compound	space group	functional	ΔE_f [eV atom⁻¹]
InAl3NAs3	#25	PBEsol	-0.37